{"compound": "Ba6Fe8S15", "space_group": "#87", "method": "r²SCAN", "electrons per atom (filled shells, Ba 5p)": 6.0, "band centre from the valence band top (filled shells, Ba 5p) [eV]": -13.33, "electrons per atom (filled shells, Fe 3d)": 6.3, "band centre from the valence band top (filled shells, Fe 3d) [eV]": -3.80, "electrons per atom (filled shells, S 3p)": 5.1, "band centre from the valence band top (filled shells, S 3p) [eV]": -3.34}
{"compound": "Cs2AgCrS4", "space_group": "#70", "method": "r2SCAN+rVV10", "electrons per atom (filled shells, Cs 5p)": 6.0, "band centre from the Fermi level (filled shells, Cs 5p) [eV]": -8.50, "electrons per atom (filled shells, Ag 4d)": 9.7, "band centre from the Fermi level (filled shells, Ag 4d) [eV]": -4.22, "electrons per atom (filled shells, Cr 3d)": 4.9, "band centre from the Fermi level (filled shells, Cr 3d) [eV]": -3.09}
{"compound": "Ba2PrRuO6", "space_group": "#12", "method": "r²SCAN", "electrons per atom (filled shells, Ba 5p)": 5.9, "band centre from the valence band top (filled shells, Ba 5p) [eV]": -11.54, "electrons per atom (filled shells, Pr 5d)": 1.5, "band centre from the valence band top (filled shells, Pr 5d) [eV]": -3.05, "electrons per atom (filled shells, Ru 4d)": 5.5, "band centre from the valence band top (filled shells, Ru 4d) [eV]": -4.08}
{"compound": "Ba2Sr6PdPt", "space_group": "#225", "method": "r²SCAN", "electrons per atom (filled shells, Ba 5p)": 6.0, "band centre from the Fermi level (filled shells, Ba 5p) [eV]": -14.90, "electrons per atom (filled shells, Pd 4d)": 9.8, "band centre from the Fermi level (filled shells, Pd 4d) [eV]": -2.72, "electrons per atom (filled shells, Pt 5d)": 9.6, "band centre from the Fermi level (filled shells, Pt 5d) [eV]": -2.86}
{"compound": "Sr2MgNi16", "space_group": "R3m", "method": "r²SCAN", "electrons per atom (filled shells, Ni 3d)": 8.9, "band centre from the Fermi level (filled shells, Ni 3d) [eV]": -2.01}
{"compound": "VS3", "space_group": "P21/m", "method": "r2SCAN+rVV10", "electrons per atom (filled shells, V 3d)": 3.8, "band centre from the Fermi level (filled shells, V 3d) [eV]": -2.86, "electrons per atom (filled shells, S 3p)": 4.3, "band centre from the Fermi level (filled shells, S 3p) [eV]": -3.91}
{"compound": "ZnCoPuO6", "space_group": "P-31c", "method": "r2SCAN+U", "electrons per atom (filled shells, Pu 5f)": 4.7, "band centre from the valence band top (filled shells, Pu 5f) [eV]": -2.22, "electrons per atom (filled shells, O 2p)": 4.6, "band centre from the valence band top (filled shells, O 2p) [eV]": -3.02}
{"compound": "TlUTeO6", "space_group": "#74", "method": "r²SCAN", "electrons per atom (filled shells, Tl 6s)": 1.9, "band centre from the valence band top (filled shells, Tl 6s) [eV]": -4.81, "electrons per atom (filled shells, Tl 6p)": 0.4, "band centre from the valence band top (filled shells, Tl 6p) [eV]": -4.20, "electrons per atom (filled shells, U 6d)": 1.6, "band centre from the valence band top (filled shells, U 6d) [eV]": -4.81}
{"compound": "Sr2Pd5Au5", "space_group": "#47", "method": "r²SCAN", "electrons per atom (filled shells, Pd 4d)": 9.5, "band centre from the Fermi level (filled shells, Pd 4d) [eV]": -2.17, "electrons per atom (filled shells, Au 5d)": 9.8, "band centre from the Fermi level (filled shells, Au 5d) [eV]": -4.20}
{"compound": "HfZrPt2Cu2In2", "space_group": "#115", "method": "r²SCAN", "electrons per atom (filled shells, Hf 5d)": 3.2, "band centre from the Fermi level (filled shells, Hf 5d) [eV]": -2.88, "electrons per atom (filled shells, Zr 4d)": 3.1, "band centre from the Fermi level (filled shells, Zr 4d) [eV]": -2.60, "electrons per atom (filled shells, Pt 5d)": 8.9, "band centre from the Fermi level (filled shells, Pt 5d) [eV]": -3.84}
{"compound": "Ag5Zn4Sn", "space_group": "#123", "method": "r²SCAN", "electrons per atom (filled shells, Sn 5p)": 2.8, "band centre from the Fermi level (filled shells, Sn 5p) [eV]": -3.58}
{"compound": "TiNiAs", "space_group": "#62", "method": "r²SCAN", "electrons per atom (filled shells, Ti 3d)": 3.1, "band centre from the Fermi level (filled shells, Ti 3d) [eV]": -2.26, "electrons per atom (filled shells, Ni 3d)": 8.9, "band centre from the Fermi level (filled shells, Ni 3d) [eV]": -2.52, "electrons per atom (filled shells, As 4s)": 1.5, "band centre from the Fermi level (filled shells, As 4s) [eV]": -12.86}